Simulation summary

r²SCAN with HSE06 band edges gives the P$_{\mathrm{Ga}}$ defect in chalcopyrite Ga$_{2}$AsP a transition level ε(-2/-1) measured from the VBM of 1.88 eV and a transition level ε(-2/-1) measured down from the CBM of 0.17 eV.
HSE predicts that the Si$_{\mathrm{V}}$ defect in monazite-type lanthanum vanadate (remark: further charges may be stable) has a transition level ε(-1/0) measured from the VBM of 1.02 eV and a transition level ε(-1/0) measured down from the CBM of 4.13 eV.
r²SCAN with HSE06 band edges predicts that the Cl$_{\mathrm{O}}$ defect in alpha-zirconium tungstate (Wyckoff position 4a (0.48, 0.48, 0.48)) (remark: further charges may be stable) has a transition level ε(0/+1) measured from the VBM of 3.88 eV and a transition level ε(0/+1) measured down from the CBM of 1.30 eV.
r²SCAN with HSE06 band edges gives the O$_{\mathrm{F}}$ defect in barium magnesium fluoride in Cmc2$_{1}$, No. 36 (Wyckoff position 4a (0, 0.48, 0.35)) a transition level ε(+1/+2) measured from the VBM of 0.78 eV, a transition level ε(+1/+2) measured down from the CBM of 8.53 eV, a transition level ε(0/+1) measured from the VBM of 1.91 eV, a transition level ε(0/+1) measured down from the CBM of 7.41 eV, a transition level ε(-1/0) measured from the VBM of 4.32 eV and a transition level ε(-1/0) measured down from the CBM of 5.00 eV.
HSE gives the Si$_{\mathrm{P}}$ defect in LaAs$_{2}$P$_{3}$ in P2$_{1}$/m, No. 11 (Wyckoff position 4f (0.38, 0.59, 0.02)) a transition level ε(-1/0) measured from the VBM of 0.02 eV and a transition level ε(-1/0) measured down from the CBM of 0.07 eV.
r²SCAN with HSE06 band edges predicts that the Ca$_{\mathrm{Sn}}$ defect in calcium orthostannate in Imma, No. 74 (remark: further charges may be stable) has a transition level ε(-2/-1) measured from the VBM of 1.74 eV and a transition level ε(-2/-1) measured down from the CBM of 2.00 eV.
HSE gives the Vac$_{\mathrm{Rb}}$ defect in RbGe$_{3}$As$_{3}$ in Pnma, No. 62 a transition level ε(-1/0) measured from the VBM of 0.06 eV and a transition level ε(-1/0) measured down from the CBM of 1.16 eV.
r²SCAN with HSE06 band edges predicts that the Cu$_{\mathrm{Zn}}$ defect in stannite CZTSe has a transition level ε(-1/0) measured from the VBM of 0.05 eV and a transition level ε(-1/0) measured down from the CBM of 0.56 eV.
HSE predicts that vanadium incorporated on the niobium sublattice in monoclinic aluminum niobate in C2/m, No. 12 (remark: further charges may be stable) has a transition level ε(0/+1) measured from the VBM of 0.74 eV, a transition level ε(0/+1) measured down from the CBM of 3.93 eV, a transition level ε(-1/0) measured from the VBM of 2.72 eV and a transition level ε(-1/0) measured down from the CBM of 1.95 eV.
r²SCAN+rVV10 with HSE06 band edges predicts that the Mg$_{\mathrm{Sc}}$ defect in Sc$_{2}$GeTe$_{4}$ in C2/m, No. 12 has a transition level ε(-1/0) measured from the VBM of 0.00 eV and a transition level ε(-1/0) measured down from the CBM of 0.80 eV.
PBE0 gives a Li$_{\mathrm{Ga}}$-H$_{\mathrm{i}}$ pair in beta-gallium oxide a transition level ε(0/+1) measured from the VBM of 1.43 eV and a transition level ε(-1/0) measured from the VBM of 1.72 eV.
HSE gives the La$_{\mathrm{Sr}}$ defect in Sr$_{2}$Bi$_{2}$O$_{7}$ in Imma, No. 74 (Wyckoff position 4a (0, 0, 0)) (remark: further charges may be stable) a transition level ε(0/+1) measured from the VBM of 1.66 eV and a transition level ε(0/+1) measured down from the CBM of 0.01 eV.
r²SCAN gives a N$_{\mathrm{S}}$-Vac$_{\mathrm{S}}$ pair in 2H-molybdenum disulfide in P6$_{3}$/mmc, No. 194 (remark: N_S–v_S(-2) has its parts in two layers; at or just beyond a band edge in HSE06) a transition level ε(-2/-1) measured from the VBM of 1.02 eV.
r²SCAN with HSE06 band edges predicts that vanadium incorporated on the titanium sublattice in Sm$_{2}$Ti$_{2}$O$_{5}$S$_{2}$ in I4/mmm, No. 139 (remark: 4f levels left out) has a transition level ε(0/+1) measured from the VBM of 0.60 eV, a transition level ε(0/+1) measured down from the CBM of 1.37 eV, a transition level ε(-1/0) measured from the VBM of 1.22 eV and a transition level ε(-1/0) measured down from the CBM of 0.76 eV.
HSE predicts that Bi on Pb's site in Pb2SmAl3O8 in Pn-3m (remark: further charges may be stable; The perfect crystal gains by a distortion that a defect or a carrier set off in another calculation, so it is probably unstable at 0 K, and these numbers are for the undistorted form; 4f levels left out) has a transition level ε(0/+1) measured from the VBM of 3.25 eV, a transition level ε(0/+1) measured down from the CBM of 0.83 eV, a transition level ε(-1/0) measured from the VBM of 3.35 eV and a transition level ε(-1/0) measured down from the CBM of 0.72 eV.
r²SCAN with HSE06 band edges gives interstitial Sc in ScWN3 in P21/m (remark: further charges may be stable) a transition level ε(+2/+3) measured from the VBM of 1.67 eV and a transition level ε(+2/+3) measured down from the CBM of 0.92 eV.
HSE gives the Vac$_{\mathrm{F}}$ defect in Rb$_{2}$NaHoF$_{6}$ in I4/m, No. 87 (Wyck. 4e, frac. coords [0, 0, 0.26]) (remark: 4f levels left out) a transition level ε(0/+1) measured from the VBM of 7.19 eV, a transition level ε(0/+1) measured down from the CBM of 1.70 eV, a transition level ε(-1/0) measured from the VBM of 8.44 eV and a transition level ε(-1/0) measured down from the CBM of 0.45 eV.
DD-RSH-CAM predicts that Se on As's site in Cd2SiAs4 in Pnma (site 4c at 0.1 0.25 0.96) (remark: further charges may be stable) has a transition level ε(0/+1) measured from the VBM of 0.76 eV and a transition level ε(0/+1) measured down from the CBM of 0.02 eV.
r²SCAN gives B on Si's site next to C on Si's site in α-quartz SiO2 in P3221 a transition level ε(-1/0) measured from the VBM of 2.29 eV.
r²SCAN with HSE06 band edges gives Cu vacancy in CuAlTeSe in Cc a transition level ε(-1/0) measured from the VBM of 0.07 eV and a transition level ε(-1/0) measured down from the CBM of 2.09 eV.
r²SCAN+rVV10 with HSE06 band edges gives the Vac$_{\mathrm{Cd}}$ defect in HgCdTe$_{2}$ in P$\bar{4}$m2, No. 115 a transition level ε(-2/0) measured from the VBM of 0.23 eV and a transition level ε(-2/0) measured down from the CBM of 0.49 eV.
HSE gives the Pt$_{\mathrm{Ca}}$ defect in Ca$_{2}$Pt$_{3}$O$_{8}$ in R$\bar{3}$m, No. 166 a transition level ε(0/+1) measured from the VBM of 0.32 eV, a transition level ε(0/+1) measured down from the CBM of 2.59 eV, a transition level ε(-2/0) measured from the VBM of 2.54 eV and a transition level ε(-2/0) measured down from the CBM of 0.37 eV.
HSE predicts that the H$_{\mathrm{i}}$ defect in sillenite Bi$_{12}$TiO$_{20}$ has a transition level ε(-1/+1) measured from the VBM of 2.97 eV and a transition level ε(-1/+1) measured down from the CBM of 0.56 eV.
HSE gives interstitial Au in amorphous Ta2O5 (mean over sites) (remark: this method failed its lab check; a learned potential made the glass) a transition level ε(-1/0) measured from the VBM of 3.16 eV, a transition level ε(-1/0) measured down from the CBM of 1.72 eV, a transition level ε(+1/+3) measured from the VBM of 1.63 eV, a transition level ε(+1/+3) measured down from the CBM of 3.25 eV, a transition level ε(-1/+1) measured from the VBM of 3.63 eV and a transition level ε(-1/+1) measured down from the CBM of 1.25 eV.
PBE0 gives the Vac$_{\mathrm{Al}}$ defect in sapphire (alumina) (remark: v_Al(+2) can rearrange into a lower defect; the host may rearrange around v_Al(+2); the host may rearrange around v_Al(+1); v_Al can rearrange into a lower defect) a transition level ε(+1/+2) measured from the VBM of 1.10 eV.
HSE predicts that Al on Ti's site in CaHfTi2O7 in P-1 (site 2i at 0.37 0.13 0.75) has a transition level ε(0/+1) measured from the VBM of 0.71 eV, a transition level ε(0/+1) measured down from the CBM of 3.92 eV, a transition level ε(-1/0) measured from the VBM of 0.80 eV and a transition level ε(-1/0) measured down from the CBM of 3.83 eV.
HSE gives the Vac$_{\mathrm{Cu}}$ defect in LaBiCu$_{2}$O$_{2}$Se$_{2}$ in P4mm, No. 99 a transition level ε(-1/0) measured from the VBM of 0.01 eV and a transition level ε(-1/0) measured down from the CBM of 1.00 eV.
HSE predicts that the Co$_{\mathrm{Cd}}$ defect in CdBeTe$_{2}$ in I$\bar{4}$2d, No. 122 has a transition level ε(-1/0) measured from the VBM of 1.62 eV and a transition level ε(-1/0) measured down from the CBM of 1.11 eV.
r²SCAN with HSE06 band edges predicts that Br on Se's site in TlPt2Se3 in P-3m1 (remark: further charges may be stable) has a transition level ε(0/+1) measured from the VBM of 0.59 eV and a transition level ε(0/+1) measured down from the CBM of 0.40 eV.
HSE predicts that a B$_{\mathrm{Al}}$-Y$_{\mathrm{Al}}$ pair in w-aluminum nitride has a transition level ε(0/+1) measured from the VBM of 0.89 eV, a transition level ε(0/+1) measured down from the CBM of 4.71 eV, a transition level ε(-1/0) measured from the VBM of 5.50 eV and a transition level ε(-1/0) measured down from the CBM of 0.10 eV.
r²SCAN with HSE06 band edges gives the Vac$_{\mathrm{P}}$ defect in Cd$_{2}$GeP$_{4}$ in Pnma, No. 62 (crystallographic site 4c, frac. coords. [0.1, 0.25, 0.96]) a transition level ε(0/+1) measured from the VBM of 0.59 eV, a transition level ε(0/+1) measured down from the CBM of 0.68 eV, a transition level ε(-1/0) measured from the VBM of 0.67 eV, a transition level ε(-1/0) measured down from the CBM of 0.59 eV, a transition level ε(-2/-1) measured from the VBM of 1.02 eV and a transition level ε(-2/-1) measured down from the CBM of 0.24 eV.
HSE predicts that the Al$_{\mathrm{Mg}}$ defect in Mg$_{2}$Si$_{2}$AsP$_{3}$ in C2, No. 5 has a transition level ε(0/+1) measured from the VBM of 1.89 eV and a transition level ε(0/+1) measured down from the CBM of 0.04 eV.